Crystal  Symmetry  Theory  Result
Hf$_{4}$SrN$_{6}$  Cmcm, #63  DFT-r2SCAN  hole mass (along a) 0.54 m_e; hole mass (along b) 3.4 m_e; hole mass (along c) 13 m_e
UOIBr  Pc, #7  r²SCAN+rVV10  hole mass (along b) 9.8 m_e; hole mass (at 6° from c) 16 m_e; hole mass (at 6° from the normal to the bc plane) 36 m_e
Ag$_{2}$TmGdTe$_{4}$  Cmm2, #35  r²SCAN+rVV10  hole mass (along c) 0.36 m_e; hole mass (along b) 0.47 m_e; hole mass (along a) 0.50 m_e
Ta$_{3}$O$_{6}$N  Cm, #8  DFT-r2SCAN  hole mass (along b) 1.5 m_e; hole mass (at 7° from a) 5.8 m_e; hole mass (at 7° from the normal to the ab plane) 21 m_e